Simulation summary

a-Si$_{0.934}$B$_{0.066}$:H (24 at.% H, mass density 1.995 g cm⁻³) by r2SCAN+rVV10 (remark: a learned potential made the glass; the alloy has partly unmixed; this method failed its lab check; its conductivities tend to be low) -> Allen-Feldman thermal conductivity (100 K) 0.344 W/(m K), Allen-Feldman thermal conductivity (150 K) 0.441 W/(m K), Allen-Feldman thermal conductivity (200 K) 0.497 W/(m K), Allen-Feldman thermal conductivity (250 K) 0.530 W/(m K), Allen-Feldman thermal conductivity (400 K) 0.575 W/(m K), Allen-Feldman thermal conductivity (500 K) 0.587 W/(m K)
magnesium orthotitanate (Mg$_{2}$TiO$_{4}$) (space group P4$_{1}$22, tetragonal), Bi dopant on a Ti site, 1 in every 4 substituted by PBEsol -> substitution energy 7.53 eV
C$_{21}$H$_{17}$N (space group P$\bar{1}$, triclinic) by r2SCAN+rVV10 -> energy of formation 0.01 eV per atom
Ti$_{2}$Sm$_{2}$O$_{5}$S$_{2}$ (space group I4/mmm, tetragonal), N dopant on a S site by r2SCAN with HSE06 band edges (remark: further charges may be stable; 4f levels left out) -> transition level below conduction band (0/-1) 1.73 eV
CrPdTe$_{4}$ (space group P2/m, monoclinic) by HSE06 -> calculated band gap 0.00 eV
Pd$_{6}$ScGe$_{2}$ (space group P$\bar{6}$2m, hexagonal) by HSE06 -> volume 15.4 Å³ per atom
Ti$_{10}$GeSb$_{6}$ (space group P$\bar{3}$1m, trigonal), Mössbauer hyperfine parameters of 121Sb by r2SCAN -> isomer shift against InSb (Sb) 1.97 mm/s, quadrupole coupling (Sb) -4.39 mm/s, field gradient Vzz (Sb) 10.0 ×10²¹ V/m², field gradient's asymmetry (Sb) 0.83
Cu$_{3}$SiO$_{4}$ (space group I$\bar{4}$2m, tetragonal) by r2SCAN -> net moment 0.12 μB per atom
AlTiHf (space group P6$_{3}$/mmc, hexagonal) by r2SCAN -> electrons per atom (filled shells, Hf 5d) 3.2, band centre from the Fermi level (filled shells, Hf 5d) -1.68 eV, electrons per atom (filled shells, Ti 3d) 2.9, band centre from the Fermi level (filled shells, Ti 3d) -1.23 eV, electrons per atom (filled shells, Al 3p) 2.5, band centre from the Fermi level (filled shells, Al 3p) -2.28 eV
NbLi$_{5}$O$_{5}$ (space group C2/m, monoclinic), O-site vacancy, 4i position, fractional coordinates 0.16, 0, 0.82 by r2SCAN with HSE06 band edges (remark: further charges may be stable) -> emission width at 300 K (hole capture at charge +1) 0.72 eV
InSbTe$_{2}$ (space group R$\bar{3}$m, rhombohedral), Bi dopant on a Te site, 25% Bi substitution by r2SCAN -> lattice constant a 4.391 Å, lattice constant c 23.32 Å, mean distance from the doped site to its 6 nearest neighbours 3.210 Å, change in volume per atom 1.175 %
NaCsP$_{3}$ (space group Fmmm, orthorhombic) by r2SCAN+rVV10 shifted to the HSE06 gap -> refractive index at 589 nm (along a) 2.67, refractive index at 589 nm (along b) 2.30, refractive index at 589 nm (along c) 3.97
BiYO$_{4}$ (space group P2/c, monoclinic), bands: hse06, direction: fastest, kelvin: 300, field: 300, length: 50 by ensemble Monte Carlo (on r2SCAN's valleys corrected by HSE06) -> maximum drift velocity of electrons 1.79 10⁷ cm/s, field at which electrons reach 90% of their maximum velocity 290 kV/cm, drift velocity of electrons at 300 kV/cm 1.64 10⁷ cm/s, mean energy of electrons at 300 kV/cm 0.152 eV, mean velocity of electrons over their first 50 nm at 300 kV/cm 1.60 10⁷ cm/s, electron mobility along the field by Monte Carlo 120 cm²/(V s)
La2Ir3PtGa4 (space group P-4m2) by r2SCAN -> shear modulus 39.3 GPa, Young's modulus 108 GPa, Poisson ratio 0.37, density 11.6 g/cm³, hydrostatic bulk modulus 142 GPa, universal anisotropy index 0.06
C$_{11}$H$_{13}$Cl$_{2}$N$_{3}$OPt (space group P$\bar{1}$, triclinic) by r2SCAN+rVV10 -> field gradient Vzz (O) -17.6 ×10²¹ V/m², field gradient's asymmetry (O) 0.20, quadrupole coupling size (O) 10.9 MHz, highest NQR line (O) 3.24 MHz
manganese metal (Mn) (space group C2/m, monoclinic) by r2SCAN -> mean Bader charge (Mn) 0.00 e